Calculated properties

Ga2Ru4NbTi (P4/mmm); PBEsol; volume of the unit cell: 112.3 Å³; number of atoms in the cell: 8
TiGe11N16 (Pm); r²SCANh; volume of the unit cell (28 atoms): 346.4 Å³
Ta2Nb2Pt (Cm); r2SCAN; unit cell volume (10 atoms): 173.8 Å³
ZnCd3S3Te (P3m1); r2SCAN; unit-cell volume: 208.9 Å³; number of formula units Z: 1